Calculated properties

With DFT-r2SCAN, we obtain for tetragonal AgCa₄O₅ (space group I4/m) a cell volume of 269.6 Å³ and a number of atoms in the cell of 20.
With r2SCAN+U, we obtain for triclinic AgF₇V (space group P1̄) a conventional cell volume (Z = 2) of 269.8 Å³.
With revTPSS, we obtain for tetragonal Ag₅CsTe₃ (space group P4₂/mnm) a unit cell volume (36 atoms) of 955.1 Å³.
With DFT-r2SCAN, we obtain for monoclinic AlMgN₃Zn₂ (space group P2/m) a unit cell volume of 158.8 Å³ and a number of atoms in the cell of 14.
Calculations on antifluorite Rb₂Te with PET-MAD-S 1.6 (machine-learned potential) yield a conventional cell volume (12 atoms) of 618.6 Å³ and a volume per atom of 51.55 Å³.
Calculations on tetragonal ordered Hg₀.₈Cd₀.₂Te₀.₂Se₀.₈ (space group I4̄) with DFT-HSE06 yield a cell volume V of 609.4 Å³ and a number of atoms in the cell of 20.
Calculations on CuAu-ordered GaP₀.₅As₀.₅ (space group P4̄m2) with PET-OMAD-S (machine-learned potential) yield a conventional cell volume (4 atoms) of 85.48 Å³.
Calculations on tetragonal PdSb₂Zr (space group P4/nmm) with DFT-PBEsol yield a unit-cell volume of 164.8 Å³ and a number of atoms in the cell of 8.
Calculations on C40 NbSi₂ (space group P6₂22) with DFT-PBE yield a unit cell volume (9 atoms) of 132.7 Å³.
Calculations on orthorhombic InLaSi (space group Pmmm) with PET-MAD-S 1.6 (machine-learned potential) yield a conventional cell volume (6 atoms) of 151.5 Å³.
With DFT-PBEsol, we obtain for monoclinic CsInS₂ (space group C2/c) a unit cell volume of 548.1 Å³, a number of formula units Z of 4 and a volume per atom of 34.26 Å³.
With DFT-HSE06, we obtain for orthorhombic ordered Hg₀.₂₅Zn₀.₇₅Se₀.₂₅Te₀.₂₅S₀.₅ (space group Pmm2) a unit-cell volume of 193.3 Å³ and a number of atoms in the cell of 8.
With PET-OMat-S+D3(BJ) (machine-learned potential), we obtain for cubic AsNbRu (space group F4̄3m) a unit cell volume of 207.2 Å³ and a number of formula units Z of 4.
Calculations on rhombohedral ordered In₀.₅Al₀.₅Sb (space group R3m) with DFT-PBE yield a unit cell volume (hexagonal axes) of 398.6 Å³ and a number of atoms in the cell of 12.
With PET-OMAD-S (machine-learned potential), we obtain for rock-salt PbS a volume of the unit cell (Z = 4) of 205.9 Å³ and a volume per atom of 25.74 Å³.
With r2SCAN+rVV10, we obtain for hexagonal LiPPb (space group P6₃/mmc) a conventional cell volume of 123.9 Å³, a number of atoms in the cell of 6 and a volume per atom of 20.65 Å³.